DFT results

r2SCAN gives a dilute As dopant in hexagonal Y₅Ge₃ [No. 193] (remark: it replaces Ge; with a chemical potential of -2.47 eV for the replaced atom) an E_sol relative to the pure solute element of -3.41 eV.
r2SCAN gives a dilute Pd dopant in hexagonal ScRh₆P₄ [No. 174] (remark: it replaces Rh; with a chemical potential of -0.95 eV for the replaced atom) an E_sol relative to the pure solute element of -0.41 eV.
r2SCAN gives a dilute Y dopant in hexagonal Ti₆Si₂B [No. 189] (remark: it replaces Ti; with a chemical potential of -0.11 eV for the replaced atom) an E_sol relative to the pure solute element of 1.65 eV.
r2SCAN predicts that a dilute S dopant in orthorhombic NiSi [No. 62] (remark: it replaces Si; with a chemical potential of -0.31 eV for the replaced atom) has an E_sol relative to the pure solute element of 0.71 eV.
r2SCAN gives a dilute Sn dopant in B2 ScAl (remark: it replaces Al; with a chemical potential of -0.76 eV for the replaced atom) an E_sol relative to the pure solute element of -0.58 eV.
r2SCAN predicts that a dilute Mn dopant in cubic Cr [No. 229] (remark: it replaces Cr) has an E_sol relative to the pure solute element of 0.23 eV, a solution energy at the solubility limit of 0.23 eV, a ΔV on adding the solute of 0.2 Å³ per solute atom and a magnetic moment of the solute atom of 3.3 μ_B.
r2SCAN gives a dilute Ge solute in FePd2 [I4/mmm] (remark: it replaces Fe; with a chemical potential of -0.19 eV for the replaced atom) an E_sol relative to the pure solute element of -0.93 eV.
r2SCAN predicts that a dilute As dopant in body-centered tetragonal In (remark: it replaces In) has an E_sol relative to the pure solute element of 0.44 eV, a solution energy at the solubility limit of 1.22 eV and a ΔV on adding the solute of -3.2 Å³ per solute atom.
r2SCAN gives a dilute Ba solute on Ti's site in Ti4ON3 [Pm-3m] (remark: with a chemical potential of -1.0 eV for the replaced atom) an E_sol relative to the pure solute element of 5.85 eV.
r2SCAN gives a dilute As dopant in monoclinic CaPdSi [No. 14] (remark: it replaces Si; with a chemical potential of -0.62 eV for the replaced atom) an E_sol relative to the pure solute element of -1.18 eV.
r2SCAN gives a dilute B solute on Si's site in LuPt2Si [Pnma] (remark: with a chemical potential of -1.17 eV for the replaced atom) an E_sol relative to the pure solute element of 0.44 eV.
r2SCAN predicts that a dilute Co dopant in orthorhombic YFe₂Al₁₀ [No. 63] (remark: it replaces Fe; with a chemical potential of -1.04 eV for the replaced atom) has an E_sol relative to the pure solute element of -1.63 eV.
r2SCAN gives a dilute As dopant in tetragonal BaAg₂Sn₂ [No. 139] (remark: it replaces Sn; with a chemical potential of -0.35 eV for the replaced atom) an E_sol relative to the pure solute element of -0.77 eV.
r2SCAN gives a dilute As dopant in rhombohedral Ti₅Si [No. 155] (remark: it replaces Si; with a chemical potential of -2.14 eV for the replaced atom) an E_sol relative to the pure solute element of -2.41 eV.
r2SCAN predicts that a dilute Co solute in α-Ta2C [P-3m1] (remark: it replaces Ta; with a chemical potential of -0.64 eV for the replaced atom) has an E_sol relative to the pure solute element of 2.21 eV.